DFT results

Formula  Symmetry  Case  Functional  Result
CuNbO$_{3}$  P2$_{1}$/c, monoclinic  -2% (001) biaxial strain  HLE16  median photon energy of the optical transitions 3.846 eV
CsRb(BH$_{4}$)$_{2}$  P$\bar{3}$m1, trigonal  -  r²SCAN  enthalpy of formation -0.45 eV/atom